First-principles data

CsHI2Cl2 (Cm)
functional: vdW-DF-cx
density: 3.77 g/cm^3

Hf2TiSi3 (P-3m1, #164)
functional: r2SCAN
volume: 18 Å³/atom

LuCoTeO6 (P312)
functional: HSE06
calculated band gap: 4.6 eV

Rh3PbSn2 (P-62m, #189)
functional: r2SCAN
density: 10.47 g/cm^3
atomisation energy per atom: 4.68 eV atom⁻¹
N(EF): 0.256 per eV per atom